Calculated properties

compound	symmetry	theory	result
CrAg3Te4	Ima2	PBEsol	unit-cell volume 824.8 Å³; number of formula units Z 4
orthorhombic HfTi5Si6	Pmmm	r2SCAN	conventional cell volume (12 atoms) 179.0 Å³
tetragonal Cs5Sr2As3	I4/mmm	PBE	unit-cell volume 867.6 Å³; number of formula units Z 2
LiIrF5	C2/c	r2SCAN	unit-cell volume (28 atoms) 361.2 Å³
Ag2ZnSnTe4	I-42m	PET-MAD-S 1.6 (machine-learned potential)	unit cell volume 516.6 Å³; number of formula units Z 2; volume per atom 32.29 Å³
orthorhombic Sr4Ni3Sb	Pmm2	r²SCAN+rVV10	conventional cell volume (Z = 1) 219.8 Å³
MgCu2SiS2TeSe	P1	r2SCAN	unit-cell volume (Z = 1) 171.7 Å³
hexagonal BaMg2In6O12	P-6	HSE06	cell volume (21 atoms) 261.4 Å³
full-Heusler TaFe2Al	-	r2SCAN	volume of the unit cell 201.9 Å³; number of formula units Z 4
wurtzite-stannite Cu2ZnGeS4	Pmn21	PBEsol	unit cell volume 292.8 Å³; number of formula units Z 2
BaPd2As2	C2/m	PBE	volume of the conventional unit cell (10 atoms) 220.7 Å³
bcc elemental sodium	-	r2SCAN	volume of the unit cell 75.34 Å³; number of atoms in the cell 2
calcite calcium carbonate	-	PBE	volume of the conventional unit cell (hexagonal axes, Z = 6) 381.3 Å³
beta-MgPd3	Pm-3m	MACE-MPA-0 (machine-learned potential)	unit cell volume 63.50 Å³; number of atoms in the cell 4
BaMg2Ga2N4	P4/m	r2SCAN	unit cell volume 240.5 Å³; number of atoms in the cell 18; volume per atom 13.36 Å³
Sc3HfCu2	P4/mmm	SG4	volume of the conventional unit cell (6 atoms) 111.5 Å³; volume per atom 18.58 Å³
BiTaO4	Cm	r2SCAN	unit cell volume (12 atoms) 183.3 Å³
Rb2CuVS4	Fddd	revTPSS	conventional cell volume (Z = 8) 1739 Å³
wolframite-type MgWO4	P2/c	r²SCAN+rVV10	unit cell volume 129.6 Å³; number of formula units Z 2
Rb5NpO5	C2/m	r²SCAN+rVV10	cell volume V 594.9 Å³; number of atoms in the cell 22
tetragonal Cd3STe2	I-4m2	Stillinger-Weber (force field)	unit-cell volume (12 atoms) 368.7 Å³
tetragonal LuScRh2Te2	P-4m2	PET-OMat-S (machine-learned potential)	conventional cell volume (Z = 1) 129.4 Å³
orthorhombic YIrAl2	Cmcm	LDA	cell volume V 289.5 Å³; number of atoms in the cell 16
monoclinic Cr2TiS4	C2/m	PBEsol	unit-cell volume (Z = 2) 223.6 Å³